Computed values

ordered Mg₀.₂Zn₀.₈S in I4̄ by r²SCAN+rVV10 -> D_calc 3.72 g/cm³, formation energy with respect to competing phases 19 meV atom⁻¹, cohesive energy 3.48 eV atom⁻¹
MgNi₅As₄ in I4₁md by r²SCAN+rVV10 -> D_calc 7.31 g/cm³, formation energy with respect to competing phases 85 meV atom⁻¹, cohesive energy 4.16 eV atom⁻¹, total DOS at the Fermi energy 0.41 per eV per atom
FeNi7 in Fm-3m by DFT-r2SCAN -> D_calc 9.07 g/cm³, formation energy with respect to competing phases 17 meV atom⁻¹, cohesive energy 4.71 eV atom⁻¹, total DOS at the Fermi energy 0.85 per eV per atom
ZrTaV₂GeSi in P4mm, 1/1 SL by DFT-r2SCAN -> D_calc 8.387 g/cm³, mean nearest-neighbor separation 2.592 Å, a-axis lattice constant 3.625 Å, unit cell dimension c 7.155 Å, avg. distance from Ta to its 5 NNs 2.698 Å, avg. distance from Zr to its 5 NNs 2.698 Å
La₂NiCoO₆ in P2₁/c by r²SCAN+U -> D_calc 7.11 g/cm³, formation energy with respect to competing phases -12 meV atom⁻¹
LiTh₂B₃N₆ in C2/c by DFT-PBEsol -> D_calc 6.95 g/cm³
melt-quenched amorphous molybdenum-nitrogen (73 at.% Mo and 27 at.% N) by DFT-r2SCAN (remark: a learned potential made the glass) -> material density 9.208 g/cm³, CN_avg 10.8, bond length averaged over all bonds 2.689 Å, formation energy E_f -0.0461 eV atom⁻¹
Pt₆ZnGa in Cmmm by DFT-r2SCAN -> D_calc 18.10 g/cm³, mean nearest-neighbor separation 2.747 Å, a-axis lattice constant 5.612 Å, lattice constant b 7.600 Å, unit cell dimension c 5.617 Å, avg. distance from Zn to its 12 NNs 2.769 Å
Fe6CoSn in R-3m by DFT-r2SCAN -> D_calc 8.39 g/cm³, cohesive energy 4.49 eV atom⁻¹, total DOS at the Fermi energy 0.517 per eV per atom
GdGaO3 in Pnma by DFT-r2SCAN -> D_calc 8.14 g/cm³, formation energy with respect to competing phases 24 meV atom⁻¹, cohesive energy 6.02 eV atom⁻¹
melt-quenched amorphous W₅Si₂N₃ by DFT-r2SCAN (remark: a learned potential made the glass) -> material density 12.6 g/cm³
BiMnRhO₆ in P4₂nm by r²SCAN+U -> D_calc 7.52 g/cm³
CsKSbH in P3m1 by DFT-HSE06 -> D_calc 3.091 g/cm³, mean nearest-neighbor separation 2.662 Å, a-axis lattice constant 6.015 Å, average distance from the Sb site to its first coordination shell 1.754 Å
TiV₄ in Fmmm by DFT-PBEsol -> D_calc 6.137 g/cm³, mean nearest-neighbor separation 2.501 Å, a-axis lattice constant 3.001 Å, lattice constant b 4.337 Å, unit cell dimension c 20.93 Å, average distance from the V site to its first coordination shell 2.706 Å
CoGeTe in Pbca by DFT-r2SCAN -> D_calc 8.09 g/cm³, formation energy with respect to competing phases 19 meV atom⁻¹, cohesive energy 3.74 eV atom⁻¹
Ni16Si15CO48 in P1 by r²SCAN+U -> D_calc 4.20 g/cm³